Computed values

compound	symmetry	case	functional	remark	result	observed
Mg6Ga8Al	R-3	-	r2SCAN meta-GGA	-	ρλ product along the least favorable axis 12.9 ×10⁻¹⁶ Ω m²	-
As-doped ZrSi2(010)/Si(001) interface (As on Si site)	-	1.69×10¹⁴ atoms/cm²	r2SCAN meta-GGA	an idealized interface; this method failed its lab check	n-type Schottky barrier ΦBn 0.19 eV; p-type SBH 0.59 eV	-
CdGa2SnAs4	I-42m	-	r²SCAN+SOC	The undoped crystal's own electrons and holes change the coefficient by 10 μV/K or more up to 10¹⁹ per cm³ at 600 K and up to 10¹⁹ at 900 K, and the second set's often at heavier doping and lower temperature too. Those values, of which some even have their sign reversed, hang on the gap, and on giving electrons and holes the same relaxation time. r2SCAN usually makes a gap too narrow. HSE06 gives these bands a gap of 0.57 eV	Seebeck coefficient at zero doping and 300 K with 1/τ(E) ∝ DOS(E) -308 μV K⁻¹; Seebeck coefficient at zero doping and 600 K with 1/τ(E) ∝ DOS(E) -139 μV K⁻¹; Seebeck coefficient at zero doping and 900 K with 1/τ(E) ∝ DOS(E) -92 μV K⁻¹	-
Li4TeSeS4	C2/m	-	HSE06 hybrid DFT	-	lowest zone-centre optic mode frequency (negative when imaginary) -175.9 cm-1	-
ZrTiN2(001) slab	I41/amd	10.9 Å thin film	GGA-PBEsol	-	DOS near EF (about ±0.2 eV) 0.408 states/eV per atom	-
Hf4CuAlN2	P-6m2	-	r2SCAN meta-GGA	-	spectral reflectance R(λ) at 450 nm 51 %; spectral reflectance R(λ) at 550 nm 45 %; spectral reflectance R(λ) at 633 nm 46 %; spectral reflectance R(λ) at 650 nm 49 %	-
LaSb5O12	R-3m	S on O's site, site 18h at 0.13 0.87 0.72	r²SCAN with HSE06 band edges	further charges may be stable	300 K emission peak width (FWHM) for capture of a CBM electron by the +1 charge state 0.58 eV	-
MgPt2	Fd-3m	-	HSE12s	-	computed VBM–CBM gap 0.00 eV	-
Sn4Zn3PbSe2Te6	Pm	-	PET-OMAD-S (machine-learned potential)	without LO-TO splitting	maximum zone-center phonon frequency (no LO-TO splitting) 219 cm-1	-
Fe5Co4(112) slab	I4/mmm	-	r2SCAN meta-GGA	-	workfunction 4.61 eV	-
KOsO3	Pm-3m	-	harmonic phonons (r²SCAN, with PBEsol+U's Born charges)	-	frequency of the lowest-lying optic mode at the Brillouin-zone centre (r²SCAN, imaginary taken as negative) 191 cm-1; maximum Γ-point phonon frequency ω_max (r²SCAN, no non-analytic term correction) 582 cm-1; lowest r2SCAN phonon frequency at zone-boundary points q = G/2 (negative if imaginary) 113 cm-1; wavenumber of the largest imaginary mode at the r²SCAN level (written as negative, 0 if absent) 0 cm-1; maximum phonon energy ħω_max (r²SCAN) 811 cm-1; r²SCAN mean phonon frequency 341 cm-1	-
KFe2I8	C2/m	-	r²SCAN+U+rVV10	-	conduction-band effective mass at 23° from [101] 2.6 m_0; conduction-band effective mass at 12° from [10−1] 49 m_0	-
AgMg2InS4	I-42m	valence-band holes	HSE06+SOC	-	absolute Seebeck coefficient S(T = 300 K) at doping level N = 1e+18 cm⁻³ 648 μV K⁻¹; absolute Seebeck coefficient S(T = 300 K) at doping level N = 1e+19 cm⁻³ 451 μV K⁻¹; absolute Seebeck coefficient S(T = 300 K) at doping level N = 1e+20 cm⁻³ 262 μV K⁻¹; absolute Seebeck coefficient S(T = 300 K) at doping level N = 1e+21 cm⁻³ 118 μV K⁻¹	-
VMo2Cr	Fm-3m	-	r2SCAN meta-GGA	-	mean atoms-in-molecules (AIM) charge on V 0.66 e; mean atoms-in-molecules (AIM) charge on Mo -0.40 e; mean atoms-in-molecules (AIM) charge on Cr 0.13 e	-
sodium tetraselenophosphate (Na3PSe4)	Pmn21	-	GGA-PBEsol	-	CBM effective mass 0.38 m_0	-
Rb2Pu2HfS6	C2/m	-	r²SCAN+rVV10	-	average Bader volume of Rb 28.4 Å^3; average Bader volume of Pu 20.5 Å^3; average Bader volume of Hf 12.5 Å^3; average Bader volume of S 32.2 Å^3	-
Y4Al2O9	P21/c	N on O's site, site 4e at 0.11 0.74 0.54, in the growth that favours it most	r²SCAN with HSE06 band edges	-	formation energy E_f of the defect with charge +3 for a Fermi level at the top of the valence band -2.49 eV; formation energy E_f of the defect with charge +2 for a Fermi level at the top of the valence band -1.62 eV; formation energy E_f of the defect with charge 0 for a Fermi level at the top of the valence band 2.34 eV; formation energy E_f of the defect with charge -1 for a Fermi level at the top of the valence band 4.80 eV	-
LaRhPdAl2	P4/nmm	-	r2SCAN meta-GGA	-	ρλ product along the least favorable axis 28.7 ×10⁻¹⁶ Ω m²	-
Al5As2PSe3	Pmm2	-	r2SCAN meta-GGA	signs depend on the cell's orientation	d32 (SHG) 17.7 pm/V; d31 (SHG) -15.9 pm/V; d33 (SHG) -4.63 pm/V	-
Na3Pd12Ag	Im-3m	-	r2SCAN meta-GGA	-	incompressibility 120 GPa	-
Ba3ThF10	Cmcm	-	r2SCAN meta-GGA	-	CBM effective mass 2.30 m_0	-
Al2CTe	I-42d	-	DD-r²SCANH	-	computed lowest direct bandgap 1.562 eV	-
LaMgGa2Al2	P-3m1	-	r2SCAN meta-GGA	-	unscreened Drude plasma frequency ħω_p 4.72 eV; lowest principal unscreened plasma frequency 2.35 eV; lowest plasmon energy ħω_pl 13.33 eV; −ε1/ε2 at 633 nm 0.36; opaque-surface solar absorptance α_sol 32 %; luminous transmittance of a 10 nm thick film 20 %	-
NaCuP2O6	C2/c	-	r2SCAN meta-GGA	-	total magnetic moment per atom 0.00 μB/atom	-
Rb2NaLiZn2O4	Cm	-	PBEsol+D3(BJ)	-	computed VBM–CBM gap 1.64 eV	-
NaTaO3(120)–Ir(111) interface	-	-	r²SCAN+rVV10	this method failed a lab check: a work of adhesion's change between two substrates	interfacial cleavage energy 0.840 J m⁻²; adhesion energy Wad (capped at twice the metal's surface energy) 0.836 J m⁻²; contact angle (CA) 135 deg	-
calcite-type ferric borate	R-3c	-	HSE06 hybrid DFT	-	total magnetic moment per atom 0.00 μB/atom	-
V2ReSi	Ama2	-	r2SCAN meta-GGA	-	real part of the dielectric function at 633 nm 6.4; imaginary part of the relative permittivity at 633 nm 35	-
NbMo	Imma	-	GGA-PBEsol	-	νH 0.333; speed of sound (longitudinal, polycrystalline) 6.006 km s⁻¹; polycrystalline shear wave velocity 3.003 km s⁻¹; Debye temperature (elastic) 395.4 K	Nb0.5Mo0.5 (alloy, bcc, Im-3m): Debye temperature 380 K (calorimetric)
Bi3SbS6	P21/m	-	HSE06 hybrid DFT	-	computed minimum direct band gap 1.63 eV; computed band-gap energy (incl. SOC) 1.20 eV; computed lowest direct energy gap with spin–orbit effects 1.28 eV	-
NbPd2	I4/mmm	-	GGA-PBEsol	-	volume 15.6 Å^3/atom	-
HgCd2S3	Cmc21	-	HSE06+SOC	-	Seebeck coefficient at zero doping and T = 900 K -656 μV K⁻¹	-